crystal  space group  system  method  least vertical distance from the holes' band to the next, near its edge, in HSE06 [eV]
Li2SiAs2  No. 43  carriers: both  HSE06 hybrid DFT  0.15